Calculated properties

r²SCAN, quasi-harmonic to first order, at constant pressure, with the electrons' part, if any run on ScAl₂Ge (I4/mmm, no. 139) finished: heat capacity at constant pressure at 300 K by r2SCAN = 94.0 J/(mol K)
r²SCAN, quasi-harmonic to first order, at constant pressure, with the electrons' part, if any run on Hf₃Zr₅N₈ (R3̄m, no. 166) finished: heat capacity at constant pressure at 300 K by r2SCAN = 325 J/(mol K)
r²SCAN, quasi-harmonic to first order, at constant pressure, with the electrons' part, if any run on Be₂BPN₄ (I4̄, no. 82) finished: heat capacity at constant pressure at 300 K by r2SCAN = 89.6 J/(mol K)
r²SCAN+rVV10, quasi-harmonic to first order, at constant pressure, with the electrons' part, if any run on α-GeTe finished: heat capacity at constant pressure at 300 K by r2SCAN = 49.2 J/(mol K); vs experiment: heat capacity = 51.9 J/(mol K) (298.15 K)
r²SCAN, quasi-harmonic to first order, at constant pressure, with the electrons' part, if any run on CoNi₃Si₈ (Pm3̄m, no. 221) finished: heat capacity at constant pressure at 300 K by r2SCAN = 256 J/(mol K)
r²SCAN, quasi-harmonic to first order, at constant pressure, with the electrons' part, if any run on zinc-blende GeSi (F4̄3m, no. 216) finished: heat capacity at constant pressure at 300 K by r2SCAN = 43.0 J/(mol K)
r²SCAN, quasi-harmonic to first order, at constant pressure, with the electrons' part, if any run on YPd₃Se₄ (Pm3̄n, no. 223) finished: heat capacity at constant pressure at 300 K by r2SCAN = 194.4 J/(mol K)
r²SCAN+rVV10, quasi-harmonic to first order, at constant pressure, with the electrons' part, if any run on CuIn₂PS₂ (I4̄m2, no. 119) finished: heat capacity at constant pressure at 300 K by r2SCAN = 137.4 J/(mol K)
r²SCAN, quasi-harmonic to first order, at constant pressure, with the electrons' part, if any run on α-Al₂O₃ (R3̄c, no. 167) finished: heat capacity at constant pressure at 300 K by r2SCAN = 80.0 J/(mol K); vs experiment: heat capacity = 77.5 J/(mol K) (sapphire, single crystal, 300 K)
r²SCAN, quasi-harmonic to first order, at constant pressure, with the electrons' part, if any run on LaPt₃Se₄ (Pm3̄n, no. 223) finished: heat capacity at constant pressure at 300 K by r2SCAN = 194.4 J/(mol K)
r²SCAN, quasi-harmonic to first order, at constant pressure, with the electrons' part, if any run on ZrFe₅ (F4̄3m, no. 216) finished: heat capacity at constant pressure at 300 K by r2SCAN = 139.8 J/(mol K)
r²SCAN, quasi-harmonic to first order, at constant pressure, with the electrons' part, if any run on half-Heusler ZrCoSb finished: heat capacity at constant pressure at 300 K by r2SCAN = 70.5 J/(mol K)
r²SCAN, quasi-harmonic to first order, at constant pressure, with the electrons' part, if any run on Hf₃AlB₈ (P6/mmm, no. 191) finished: heat capacity at constant pressure at 300 K by r2SCAN = 196 J/(mol K)
r²SCAN, quasi-harmonic to first order, at constant pressure, with the electrons' part, if any run on V₂CrGa (F4̄3m, no. 216) finished: heat capacity at constant pressure at 300 K by r2SCAN = 94.8 J/(mol K)
r²SCAN, quasi-harmonic to first order, at constant pressure, with the electrons' part, if any run on AlTi₄N₃ (P6₃/mmc, no. 194) finished: heat capacity at constant pressure at 300 K by r2SCAN = 152.8 J/(mol K); vs experiment: heat capacity = 150 J/(mol K) (ceramic, 298 K)
r²SCAN, quasi-harmonic to first order, at constant pressure, with the electrons' part, if any run on Ac₃Au₃As₄ (I4̄3d, no. 220) finished: heat capacity at constant pressure at 300 K by r2SCAN = 254 J/(mol K)
r²SCAN, quasi-harmonic to first order, at constant pressure, with the electrons' part, if any run on Ca2AlO4 (I4/mmm) finished: heat capacity at constant pressure at 300 K by r2SCAN = 145.6 J/(mol K)
r²SCAN, quasi-harmonic to first order, at constant pressure, with the electrons' part, if any run on Ca₆SnO₈ (Fm3̄m, no. 225) finished: heat capacity at constant pressure at 300 K by r2SCAN = 312 J/(mol K)
r²SCAN, quasi-harmonic to first order, at constant pressure, with the electrons' part, if any run on scheelite SrWO4 (I41/a) finished: heat capacity at constant pressure at 300 K by r2SCAN = 115.8 J/(mol K); vs experiment: heat capacity = 125.5 J/(mol K) (298 K)
r²SCAN, quasi-harmonic to first order, at constant pressure, with the electrons' part, if any run on GeSi₂ (R3̄m, no. 166) finished: heat capacity at constant pressure at 300 K by r2SCAN = 62.7 J/(mol K)
r²SCAN, quasi-harmonic to first order, at constant pressure, with the electrons' part, if any run on InAlO₃ (P6₃/mmc, no. 194) finished: heat capacity at constant pressure at 300 K by r2SCAN = 91.0 J/(mol K)
r²SCAN, quasi-harmonic to first order, at constant pressure, with the electrons' part, if any run on MgBe₃TiB₃P₃O₁₈ (P6̄c2, no. 188) finished: heat capacity at constant pressure at 300 K by r2SCAN = 415 J/(mol K)
r²SCAN, quasi-harmonic to first order, at constant pressure, with the electrons' part, if any run on LiCa3Al6O12 (R3m) finished: heat capacity at constant pressure at 300 K by r2SCAN = 381 J/(mol K)
r²SCAN, quasi-harmonic to first order, at constant pressure, with the electrons' part, if any run on YTh₄N₅ (R3̄m, no. 166) finished: heat capacity at constant pressure at 300 K by r2SCAN = 227 J/(mol K)